Simulation summary

Compound & Space group & Method & Result \\
\hline
Sc2Mg3Al2 & Cmmm & r2SCAN & nearest neighbours (Al–Al) 2.61 Å; nearest neighbours (Mg–Al) 2.85 Å; nearest neighbours (Sc–Al) 2.92 Å; nearest neighbours (Mg–Mg) 3.17 Å \\
cubic RuFeTi$_2$ & Fm$\bar{3}$m, #225 & r2SCAN & nearest neighbours (Ti–Fe) 2.61 Å; nearest neighbours (Ti–Ru) 2.61 Å \\
Am1 Ge1 O8 P2 & C2/m & r2SCAN & nearest neighbours (P–O) 1.51 Å; nearest neighbours (Ge–O) 1.83 Å; nearest neighbours (Am–O) 2.63 Å \\
orthorhombic gadolinium oxynitrate (GdO(NO$_3$)) & Aem2, #39 & r²SCAN+rVV10 & nearest neighbours (N–O) 1.19 Å; nearest neighbours (Gd–O) 2.25 Å \\